Computed values

[PBE] orthorhombic NiSi3P4 (Pmn21, #31): cell volume (16 atoms) = 282.9 Å³
[LDA] Ca2Se3 (P-1): cell volume (Z = 1) = 122.7 Å³, volume per atom = 24.53 Å³
[MACE-MPA-0 (machine-learned potential)] tetragonal HfVNbN3 (I4mm, #107) (remark: not the ground state): cell volume = 128.6 Å³, number of atoms in the cell = 12, volume per atom = 10.72 Å³
[r2SCAN] SrMnPoO6 (P312): cell volume = 127.8 Å³, number of formula units Z = 1
[LDA] rhombohedral Sn2BiSbSe5 (R3m, #160): cell volume (hexagonal axes) = 721.9 Å³, number of formula units Z = 3
[r2SCAN] ScHfReIr7 (Amm2): cell volume (20 atoms) = 302.6 Å³
[rigid-ion Morse (force field)] monoclinic MgZn3O4 (Cm, #8): cell volume = 187.8 Å³, number of formula units Z = 2
[r2SCAN] GaPO4 (C2221): cell volume (Z = 4) = 335.0 Å³